Formula; Space group; Method; Result
Hf3ZrN2; P-3m1, trigonal; r2SCAN meta-GGA; "principal component of the electric field gradient at the hafnium site -2.58 ×10²¹ V/m²; asymmetry parameter of the electric field gradient at Hf 0.84; magnitude of the Hf quadrupole coupling constant 210 MHz; highest zero-field quadrupole resonance frequency of the Hf nuclei 41.6 MHz; principal component of the electric field gradient at the zirconium site -0.62 ×10²¹ V/m²; asymmetry parameter of the electric field gradient at Zr 0.00"
BaLa3Au4; Pm, monoclinic; r2SCAN meta-GGA; "principal component of the electric field gradient at the barium site 8.46 ×10²¹ V/m²; asymmetry parameter of the electric field gradient at Ba 0.57; magnitude of the Ba quadrupole coupling constant 48.3 MHz; highest zero-field quadrupole resonance frequency of the Ba nuclei 25.4 MHz"
Cs2HgO2; I4/mmm; r2SCAN+rVV10; "principal component of the electric field gradient at the cesium site 9.64 ×10²¹ V/m²; asymmetry parameter of the electric field gradient at Cs 0.00; magnitude of the Cs quadrupole coupling constant 0.800 MHz; highest zero-field quadrupole resonance frequency of the Cs nuclei 0.171 MHz; principal component of the electric field gradient at the oxygen site 14.1 ×10²¹ V/m²; asymmetry parameter of the electric field gradient at O 0.00"
AgMnSe2; P-3m1, trigonal; r2SCAN meta-GGA; "principal component of the electric field gradient at the selenium site -3.82 ×10²¹ V/m²; asymmetry parameter of the electric field gradient at Se 0.01"